Simulation summary

Q: What does r2SCAN meta-GGA give for FeRh4Ge3 [#123] (remark: another spin order may be lower)?
A: The net moment is 4.09 μB per formula unit.

Task: estimate the r2SCAN meta-GGA result for RuFe3Sn4 [R3] (remark: another spin order may be lower).
Answer: net magnetic moment 5.84 μB per formula unit

Task: estimate the DFT (PBEsol) result for Sc5Mg2Hf2Ga4B16 [#166].
Answer: magnetic moment 0.00 μB/formula unit

Q: What does HSE06 hybrid DFT give for Pb3HfO8 [#3]?
A: The net moment is 0.00 μB/formula unit.

Q: What does r²SCAN+rVV10 give for ZnICl [#25]?
A: The magnetic moment per formula unit is 0.00 μB.

Task: estimate the r²SCANh result for Ti2MnNi4Sb4 [#121] (remark: the magnetic order is undecided).
Answer: magnetic moment per formula unit 3.00 μB

Q: What does rev-vdW-DF2 give for Sb2TeI [R-3m]?
A: The total spin moment is 0.00 μB per formula unit.

Task: estimate the r²SCAN+rVV10 result for PdGa3(NO2)4(NO3)16 [C2] (remark: the magnetic order is undecided).
Answer: net magnetic moment 3.00 μB per formula unit

Q: What does r2SCAN meta-GGA give for Sr5Ta4O15 [#165]?
A: The total spin moment is 0.00 μB/formula unit.

Task: estimate the r2SCAN meta-GGA result for BaFePdAs2 [#139].
Answer: magnetic moment 0.00 μB per formula unit

Task: estimate the HSE06 hybrid DFT result for LiGaSi2O6 [C2/c].
Answer: total magnetic moment 0.00 μB per formula unit

Q: What does r2SCAN meta-GGA give for Fe2PtPdNi2 [#123] (remark: another spin order may be lower)?
A: The magnetic moment per formula unit is 8.24 μB.

Task: estimate the r2SCAN meta-GGA result for LiGaS2 [P-4m2].
Answer: magnetic moment per formula unit 0.00 μB

Q: What does RPBE give for AgCrO2 [#10]?
A: The total magnetic moment is 0.00 μB/formula unit.

Q: What does r2SCAN meta-GGA give for Ba2PdTl [#225]?
A: The magnetic moment per formula unit is 0.00 μB.

Task: estimate the DFT-LDA result for Mn5HgS2Te4 [#156] (remark: not the ground state).
Answer: magnetic moment 24.54 μB/formula unit

Task: estimate the r²SCAN+rVV10 result for Sr6Nb7O21 [R-3].
Answer: magnetic moment 0.00 μB/formula unit

Q: What does r2SCAN meta-GGA give for AgHg4F10 [#12]?
A: The total spin moment is 0.00 μB per formula unit.

Q: What does DFT-LDA give for GaCoO3 [#221] (remark: another spin order may be lower)?
A: The total magnetic moment per formula unit is 1.34 μB.

Q: What does DFT (PBE) give for La2AlGe [#38]?
A: The magnetic moment is 0.37 μB per formula unit.

Q: What does r2SCAN meta-GGA give for Mo3BN5 [#1] (remark: the magnetic order is undecided)?
A: The magnetic moment per formula unit is 0.39 μB.

Task: estimate the r2SCAN meta-GGA result for Ca2HgAs2 [#36].
Answer: total spin moment 0.00 μB per formula unit

Q: What does r2SCAN meta-GGA give for Zr2Ta3Hg2C4 [P-3m1]?
A: The magnetic moment is 0.00 μB/formula unit.

Task: estimate the r²SCAN+rVV10 result for geikielite (MgTiO3).
Answer: total magnetic moment 0.00 μB/formula unit

Task: estimate the r2SCAN meta-GGA result for GeSi3O8 [Cc].
Answer: magnetic moment per formula unit 0.00 μB

Task: estimate the r²SCAN+rVV10 result for Sc3Be2Si2As [#166].
Answer: total spin moment per formula unit 0.00 μB

Task: estimate the r2SCAN meta-GGA result for V2CrRh9 [#123].
Answer: net moment 1.83 μB/formula unit

Task: estimate the r2SCAN meta-GGA result for Cr2SeS [#5].
Answer: total magnetic moment per formula unit 0.00 μB

Q: What does r2SCAN meta-GGA give for LiAlMnO4 [#62] (remark: another spin order may be lower)?
A: The magnetic moment is 3.00 μB per formula unit.

Task: estimate the r2SCAN meta-GGA result for Y2Al3Si [#25].
Answer: total spin moment per formula unit 0.00 μB

Task: estimate the WC result for CrWCo10 [Cm] (remark: doubtful; another spin order may be lower).
Answer: total spin moment 9.43 μB per formula unit

Task: estimate the PBEsol+U result for La2TiGaO6 [#123] (remark: another spin order may be lower).
Answer: total magnetic moment per formula unit 0.87 μB